When δ′-niobium(III) nitride (space group No. 194) is calculated with DFT-PBE, the cell volume (4 atoms) is 42.87 Å³.
We ran CHGNet 0.3.0+D3(BJ) (machine-learned potential) on cubic TiO₂ (titanium(IV) oxide) (space group No. 227) and found that its cell volume is 589.7 Å³ and its number of formula units Z is 8.
We ran DFT (LDA) on hexagonal Cu₂La (space group No. 191) and found that its cell volume is 57.55 Å³ and its number of formula units Z is 1.
When cubic SnNi₄Lu (space group No. 216) is calculated with PET-OMat-S (machine-learned potential), the cell volume is 339.9 Å³ and the number of formula units Z is 4.
We ran DFT-PBEsol on monoclinic AcCN₂F (space group No. 11) and found that its cell volume (10 atoms) is 142.7 Å³.
When Ti3PdN (space group I4/mcm) is calculated with DFT-r2SCAN, the cell volume (Z = 4) is 273.2 Å³.
We ran DFT-PBEsol on tetragonal SnGaFe₆ (space group No. 123) and found that its cell volume (Z = 1) is 99.02 Å³.
We ran PBE+D3(BJ) on monoclinic GaCuCl₄ (space group No. 10) and found that its cell volume (Z = 1) is 126.9 Å³ and its volume per atom is 21.15 Å³.
When CrB-type vanadium monoboride (space group No. 63) is calculated with r2SCAN+rVV10, the cell volume (8 atoms) is 71.44 Å³.
We ran DFT (LDA) on BiPSe2I2 (space group Pm) and found that its cell volume (6 atoms) is 183.5 Å³.
When monoclinic Mn₂CoF₆ (space group No. 14) is calculated with r2SCAN+U, the cell volume is 224.8 Å³ and the number of atoms in the cell is 18.
When rock-salt stannous sulfide (space group No. 225) is calculated with DFT-PBE, the cell volume (Z = 4) is 200.1 Å³.
We ran PET-OMAD-S (machine-learned potential) on fluorite-type scandium(II) hydride (space group No. 225) and found that its cell volume (Z = 4) is 105.4 Å³ and its volume per atom is 8.787 Å³.
When tetragonal AlCuSrSi₂ (space group No. 119) is calculated with DFT-PBEsol, the cell volume (10 atoms) is 180.2 Å³.
When tetragonal RuCrSbO₆ (space group No. 102) is calculated with DFT-r2SCAN, the cell volume (18 atoms) is 192.8 Å³.
When CoRhPd (space group Cmcm) is calculated with DFT-r2SCAN, the cell volume (12 atoms) is 161.4 Å³ and the volume per atom is 13.45 Å³.
When tetragonal In₂CuY (space group No. 139) is calculated with r2SCAN+rVV10, the cell volume is 336.5 Å³ and the number of atoms in the cell is 16.
We ran PET-OMat-S (machine-learned potential) on rhombohedral Ga₅N₃P₂ (space group No. 160) and found that its cell volume (hexagonal axes, Z = 3) is 453.0 Å³.
When C40 NbSi2 (space group P6222) is calculated with DFT-r2SCAN, the cell volume (Z = 3) is 130.8 Å³ and the volume per atom is 14.54 Å³.
We ran DFT-PBEsol on trigonal RbCsCl₂ (space group No. 164) and found that its cell volume is 150.5 Å³ and its number of atoms in the cell is 4.
We ran PET-OMat-S (machine-learned potential) on tetragonal Ga₆Na₃K (space group No. 107) and found that its cell volume is 511.0 Å³ and its number of atoms in the cell is 20.
When orthorhombic Al₂GaScN₄ (space group No. 25) is calculated with DFT-r2SCAN, the cell volume is 93.03 Å³ and the number of formula units Z is 1.
We ran DFT-r2SCAN on monoclinic Ir₃La₆Sb (space group No. 11) and found that its cell volume (Z = 2) is 611.2 Å³.
When CsCl-type iron monoaluminide is calculated with DFT-PBEsol, the cell volume (2 atoms) is 23.03 Å³.
We ran PET-MAD-S 1.6 (machine-learned potential) on tetragonal HfRb₄Te₄ (space group No. 121) and found that its cell volume (Z = 2) is 821.1 Å³ and its volume per atom is 45.62 Å³.
When Pd5Zn2 (space group C2/c) is calculated with DFT-r2SCAN, the cell volume is 405.2 Å³ and the number of atoms in the cell is 28.
When monoclinic Ga₂Cu₂TeSe₃ (space group No. 5) is calculated with DFT-r2SCAN, the cell volume (16 atoms) is 369.8 Å³.
When orthorhombic Si₂N₂O (disilicon dinitride oxide) (space group No. 36) is calculated with DFT-r2SCAN, the cell volume is 237.4 Å³ and the number of atoms in the cell is 20.
We ran DFT-PBEsol on tetragonal MoTa₄C₄ (space group No. 87) and found that its cell volume is 210.8 Å³ and its number of atoms in the cell is 18.
We ran PET-OMat-S (machine-learned potential) on hexagonal Zn₅Ca (space group No. 191) and found that its cell volume is 107.3 Å³ and its number of atoms in the cell is 6.
When monoclinic Au₅Mg₂ (space group No. 12) is calculated with DFT-r2SCAN, the cell volume is 242.5 Å³ and the number of atoms in the cell is 14.
We ran r2SCAN+U on rhombohedral Ni₄MgO₈ (space group No. 166) and found that its cell volume (hexagonal axes, 39 atoms) is 404.8 Å³.